First-principles data

Task: estimate the PET-MAD-S 1.6 (machine-learned potential) result for alpha-lithium aluminum oxide.
Answer: unit-cell volume (hexagonal axes, 12 atoms) 95.40 Å³

Task: estimate the MACE-MPA-0+D3(BJ) (machine-learned potential) result for LuInO3 (Cmc21) (remark: doubtful).
Answer: conventional cell volume (20 atoms) 265.9 Å³ and volume per atom 13.29 Å³

Task: estimate the r2SCAN+rVV10 result for the cesium chromium chloride Cs2CrCl6 (Fm-3m).
Answer: unit cell volume (Z = 4) 1027 Å³

Q: What does DFT (r2SCAN) give for intermetallic ZrCoGa (P-62m)?
A: The cell volume is 139.3 Å³ and the number of atoms in the cell is 9.

Task: estimate the r2SCAN+U result for MnFeF6 (P21/c).
Answer: cell volume (Z = 2) 206.7 Å³

Q: What does DFT (r2SCAN) give for Mg4RhAg3 (P4/mmm)?
A: The unit cell volume is 137.0 Å³ and the number of atoms in the cell is 8.

Q: What does DFT-LDA give for intermetallic Sc3Bi2 (R-3m)?
A: The cell volume (hexagonal axes, 30 atoms) is 758.9 Å³ and the volume per atom is 25.30 Å³.

Task: estimate the r2SCAN+rVV10 result for hexaiododisilane (SiI3) (R-3).
Answer: cell volume (hexagonal axes) 981.4 Å³ and number of atoms in the cell 24

Q: What does DFT (r2SCAN) give for Ga3O4 (P2/m)?
A: The volume of the unit cell (14 atoms) is 175.0 Å³ and the volume per atom is 12.50 Å³.

Q: What does DFT (r2SCAN) give for InAl3As2P2 (Pm)?
A: The unit cell volume is 182.9 Å³, the number of formula units Z is 1 and the volume per atom is 22.86 Å³.

Task: estimate the DFT (r2SCAN) result for silver hexafluorotantalate (AgTaF6) (P4_2/mcm).
Answer: unit cell volume (Z = 2) 235.2 Å³

Task: estimate the SevenNet-l3i5+D3(BJ) (machine-learned potential) result for Cs3TeO4F (P-43m).
Answer: unit-cell volume (Z = 1) 238.9 Å³

Q: What does rigid-ion Morse (force field) give for the barium strontium titanium oxide BaSr2Ti3O9 (P-3m1)?
A: The cell volume V is 184.9 Å³ and the number of formula units Z is 1.

Q: What does CHGNet 0.3.0+D3(BJ) (machine-learned potential) give for the strontium nickel platinum oxide Sr2NiPtO6 (P-3m1)?
A: The unit cell volume is 128.7 Å³ and the number of atoms in the cell is 10.

Q: What does DFT (r2SCAN) give for KH2N (P2_1/m)?
A: The volume of the conventional unit cell is 104.9 Å³ and the number of atoms in the cell is 8.

Q: What does DFT (PBE) give for indium(I) bromide (InBr) (Cmcm)?
A: The unit cell volume is 273.2 Å³ and the number of atoms in the cell is 8.

Q: What does revPBE give for hexagonal potassium antimonide?
A: The cell volume (Z = 2) is 366.7 Å³.

Task: estimate the optB88-vdW result for LuInTa2O8 (P2).
Answer: volume of the unit cell 150.5 Å³, number of atoms in the cell 12 and volume per atom 12.54 Å³

Q: What does DFT (r2SCAN) give for CsCuC4O4 (Cm)?
A: The unit cell volume (Z = 2) is 350.0 Å³.

Task: estimate the DFT (r2SCAN) result for the barium scandium zirconium oxide Ba2ScZrO6 (Fm-3m).
Answer: cell volume V (Z = 4) 590.6 Å³ and volume per atom 14.77 Å³

Task: estimate the DFT (PBE) result for the iron tin fluoride FeSnF7 (Cmc2_1).
Answer: cell volume 581.8 Å³, number of atoms in the cell 36 and volume per atom 16.16 Å³

Task: estimate the hybrid DFT (HSE06) result for intermetallic Be2Zr (P6/mmm).
Answer: cell volume 40.58 Å³ and number of formula units Z 1

Q: What does DFT-LDA give for MnFeSe2 (P-4m2) (remark: doubtful)?
A: The cell volume (Z = 1) is 68.57 Å³ and the volume per atom is 17.14 Å³.

Q: What does SevenNet-l3i5 (machine-learned potential) give for SbTaO4 (Cmmm)?
A: The volume of the conventional unit cell (Z = 2) is 166.9 Å³.